First-principles data

With r²SCAN, we obtain for B₆O (space group R-3m) (calculated at 600 K) a percentage ratio of third-order to harmonic forces under classical thermal sampling of 16, a four-phonon scattering as a percentage of all scattering of heat-carrying phonons of 3 and a tunnelling contribution as a percentage of thermal conductivity of 1.

Calculations on the Mg₂AgB₃ (0 1 0) surface (space group Cmcm) with r²SCAN yield a work function of 3.86 eV.

With RPA@PBEsol, we obtain for TaMnAl2 (space group P4/mmm) (remark: doubtful: it includes the strain energy of another functional's geometry) a formation energy per atom of -0.23 eV/atom.

Calculations on NiSbO₂I (space group P2₁/m) with r2SCAN+U+rVV10 yield a hull distance of 98 meV per atom, a mass per unit volume of 5.64 g/cm^3 and a DFT+SOC formation energy of -0.984 eV/atom.

With r²SCAN, we obtain for the zircon-type GdVO₄ (1 1 0) surface (terminated by 2 O over GdV, from the bulk band edges) a CBM depth below vacuum of 4.67 eV.

With r2SCAN with HSE06 band edges, we obtain for Al on Si's site in K-phase YSiO2N (space group C2/c) (site 8f at 0.2 0.21 0.12, in the growth that favours it most) (remark: further charges may be stable; By its imaginary polar vibration the perfect crystal would distort at 0 K, and these numbers are for the undistorted form) a formation energy for E_F in the middle of the band gap of 1.24 eV.

With r²SCAN, we obtain for Ca₂RhAl₃ (space group P6₃/mmc) a hyperbolic spectral bandwidth Δ(ħω) of 0.00 eV and a mean interband ε″ (800–2500 nm) of 26.

Calculations on IrAl₅ (space group I4/mcm) with HSE06 yield a calculated E_gap of 0.00 eV.

Calculations on LiLu(NO₃)₄ (space group P1) (start: r²SCAN) with G₀W₀@r2SCAN yield a G0W0-corrected r2SCAN minimum direct band gap of 7.96 eV and an energy difference between the lowest direct and fundamental quasiparticle gaps (G₀W₀, r²SCAN starting point) of 0.03 eV.

Calculations on melt-quenched amorphous SiAlON (34.2 at.% Si, 7.5 at.% Al, 15.7 at.% O and 42.6 at.% N) with r²SCAN (remark: a learned potential made the glass) yield a static dielectric constant of 7.692.

Calculations on MgIrCuSn (space group F-43m) with r²SCAN yield a lightness in the CIE L*a*b* color space of 69, a CIE 1976 a* coordinate of -1, a CIE b* of -12 and a CIELAB chroma of 12.

With r²SCAN, we obtain for YNiHgGe₂ (space group I-4m2) (ε_biax = +0.75% in the (001) plane) an a-axis lattice constant of 4.169 Å, a c lattice constant of 10.77 Å, a mass per unit volume of 8.752 g/cm^3, an avg. NN distance r_NN of 2.629 Å, a smallest first-neighbour distance of mercury of 2.558 Å and a distance from Hg to its farthest first-shell neighbor of 2.558 Å.

With HSE06, we obtain for ordered Sr₀.₅Ca₁.₅N₂H (space group P1) a mean atomic volume of 15.5 Å^3/atom.

With r²SCAN, we obtain for Ba₂Sr₃GaAl₅ (space group P-6m2) a bulk modulus of 33 GPa.

With r²SCAN, we obtain for the (101) surface of Ba2CuHgO4 (space group P4/mmm) a valence band maximum below the vacuum level of 3.44 eV.

With r²SCAN, we obtain for 6-MnP₄ (space group P-1) a calculated E_gap of 0.68 eV. As measured, it has a band gap of 0.54 eV (triclinic 6-layer (6L), single crystal, 300 to 420 K, thermal gap, twice the resistivity activation energy, resistivity vs temperature).

With r²SCAN, we obtain for Ba₂PtH₆ (space group Cmce) (calculated at 300 K) a κ_L along b of 2.7 W/m-K and a LTC along the c-axis of 2.8 W/m-K.

With r2SCAN+D3(BJ), we obtain for HgGaAlTe₄ (space group I-4) a total (electronic + ionic) dielectric constant of 12.7.

With HISS, we obtain for the (100) surface of TiIrCoGe (space group I-4m2) (5.8 Å film) (remark: doubtful: it includes the strain energy of another functional's geometry) a surface energy σ of 2.85 J/m².

With HSE06 + spin-orbit coupling, we obtain for valence-band holes in Ag₃VSe₃S (space group R3m) a largest ratio of power factor to scattering time at 300 K with a thermopower of at least 100 μV/K in magnitude of 15 ×10¹⁰ W/(m K² s).

With PBEsol, we obtain for SrCa₅As₃At₃ (space group Cm) (at p = 6 GPa) a minimum optical phonon frequency ω_min at the Γ point (imaginary modes negative) of 56.32 cm-1, a relative permittivity ε_r (electronic contribution, averaged over directions) of 7.721 and a n_avg (long-wavelength limit, mean over directions) of 2.779.

With PBEsol, we obtain for Sr₂SnTe₃ (space group P-3m1) (in the Ca₂SnTe₃ lattice) a c33 of 77.81 GPa, a c44 of 50.19 GPa, a ν_VRH of 0.300, a polycrystalline longitudinal elastic wave velocity v_l of 3.941 km/s, an aggregate shear-wave velocity V_S of 2.105 km/s and an elastic-constant Debye temperature T_D of 221.8 K.

With r²SCAN, we obtain for Au5Ga4 (space group I4/m) a bare Drude plasma energy of 4.83 eV, a smallest principal Drude plasma energy ħω_p of 4.62 eV, a lowest plasmon energy ħω_pl of 10.76 eV, a plasmonic figure of merit −ε′/ε″ at 633 nm of 0.57, an α_s (opaque sample) of 30 % and a visible light transmission (VLT) through a 10 nm film of 21 %.

Calculations on the nitrogen–nitrogen complex (N_O–N_O) in InGaZnO₄ (space group P2/m) (alloy with ordered site occupancy) with HSE06 yield an E_bind for E_F at the CBM (positive = bound) of -0.21 eV and an E_bind for neutral pair from neutral constituents (positive = bound) of -0.03 eV.